Computed values

| formula | symmetry | case | method | remark | result |
|---|---|---|---|---|---|
| americium titanium oxide (Am2Ti3O8) | C2/m | - | r2SCAN+U | - | total DOS at the Fermi energy calculated with SOC 0.52 per eV per atom |
| cesium dysprosium thulium selenide (Cs2DyTmSe4) | P2/m | - | r2SCAN+rVV10 shifted to the HSE06 gap | - | refractive index at 589 nm normal to the ab plane 2.37; index of refraction along b at a wavelength of 589 nm 2.46; refractive index for 589 nm light polarised parallel to the a-axis 2.46 |
| iron nickel antimonide (FeNi5Sb) | P4/mmm | - | r²SCAN | - | shortest Fe–Ni bond length 2.47 Å; minimum Ni–Ni interatomic distance 2.47 Å; shortest Ni–Sb bond length 2.57 Å |
| potassium zinc phosphide (KZnP) | P-6m2 | - | r2SCAN+SOC | - | energy separation of the spin-split valence bands 0.00 meV; magnitude of the conduction-band spin splitting 0.00 meV |
| WNbAlMgN4 | P3m1 | - | r²SCAN | - | bulk modulus B_0 280 GPa |
| zirconium vanadium silicide (Zr5V5Si6) | Amm2 | - | r²SCAN | - | net magnetization 0.08 Bohr magnetons per atom |
| WMoSi4 | P4/mmm | - | r²SCAN | - | W 5d PDOS at E_F (states/eV/W atom) 0.12; Mo 4d PDOS at E_F (states/eV/Mo atom) 0.15; Si 3p PDOS at E_F (states/eV/Si atom) 0.030 |
| lithium nickel bromide (Li2NiBr5) | Cm | - | HSE | - | calculated electronic band gap 1.00 eV |
| double perovskite strontium magnesium tungstate | I4/m | - | r²SCAN | - | crystal density 6.44 g/cc |
| NdP5 | P21/m | at 600 K | r²SCAN | - | median speed of the phonons responsible for heat conduction along the hardest heat-flow direction 1.7 km/s; τ_median of heat carriers along the axis of smallest κ 8.9 ps |
| lutetium scandium tungsten nitride (Lu2Sc4WN8) | P-4m2 | - | r²SCAN | - | crystal density 7.24 g/cc; formation energy with respect to competing phases 143 meV atom⁻¹; energy of cohesion 6.43 eV/atom; total density of states (TDOS) at E_F 0.18 per eV per atom |
| CaB2ZrS3O3 | P1 | - | HSE | - | electron effective mass 1.59 m_0 |
| scandium zirconium tin carbide (ScZr2SnC) | P4/mmm | - | r²SCAN | - | shortest Sc–C bond length 2.26 Å; shortest Zr–C bond length 2.28 Å; shortest Zr–Sn bond length 3.21 Å |
| Ag5PTe2S4 | Amm2 | - | r2SCAN+SOC | The undoped crystal's own electrons and holes change the coefficient by 10 μV/K or more up to 10²⁰ per cm³ at 300 K, up to 10²¹ at 600 K and up to 10²¹ at 900 K, and the second set's often at heavier doping and lower temperature too. Those values, of which some even have their sign reversed, hang on the overlap, and on giving electrons and holes the same relaxation time. r2SCAN can close a real gap. HSE06 gives these bands a gap of 0.16 eV | ratio of electrical conductivity to relaxation time at 300 K without doping 11 ×10¹⁸ per Ω m s; ratio of electrical conductivity to relaxation time at 600 K without doping 23 ×10¹⁸ per Ω m s; ratio of electrical conductivity to relaxation time at 900 K without doping 37 ×10¹⁸ per Ω m s |
| AgTlTeCl6 | P312 | - | r2SCAN+rVV10 | - | EFG V_zz (Tl) -0.79 ×10²¹ V/m²; Tl quadrupolar asymmetry parameter η_Q 0.00; EFG V_zz (Ag) 1.30 ×10²¹ V/m²; Ag quadrupolar asymmetry parameter η_Q 0.00; EFG V_zz (Te) 0.182 ×10²¹ V/m²; Te quadrupolar asymmetry parameter η_Q 0.00 |
| Ti2TeSe6 | C2/m | calculated at 300 K | r2SCAN+rVV10 | - | median speed of the phonons responsible for heat conduction along the hardest heat-flow direction 1.6 km/s; τ_median of heat carriers along the axis of smallest κ 44 ps |
| intermetallic LaCoAl | Pbcm | - | PET-OMat-S (machine-learned potential) | - | formation energy per atom -0.36 eV/atom |
| strontium gallium selenide (SrGa4Se7) | Pmn21 | - | r2SCAN+rVV10 | - | bulk modulus B_0 25 GPa |
| KNaPa2S5 | I4/mcm | - | r²SCAN | - | net magnetization 0.22 Bohr magnetons per atom |
| strontium calcium fluoride (SrCa2F6) | P-31m | - | GGA-PBEsol | - | lowest zone-center optical phonon frequency (negative if imaginary) 75.01 1/cm |
| Ca4SSe3 | Cmmm | -2.4% (001) biaxial strain | r²SCAN | - | lowest zone-center optical phonon frequency (negative if imaginary) 88.90 1/cm; orientationally averaged electronic relative permittivity ε_r,∞ 5.045; polarization-averaged long-wavelength refractive index 2.246 |
| europium iron bromide (EuFe2Br8) | C2/m | - | r2SCAN+U+rVV10 | - | electron effective mass along c 1.4 m_0; conduction-band effective mass along b 42 m_0 |
| intermetallic Ca2Zn2Al | C2/m | - | r²SCAN | - | occupation n_3d per Zn atom 10; occupied Zn 3d band center relative to the Fermi level -7.35 eV; occupation n_3p per Al atom 3.4; occupied Al 3p band center relative to the Fermi level -2.12 eV |
| intermetallic MgZn2Al3 | Cmmm | - | r²SCAN | - | bulk modulus B_0 77 GPa |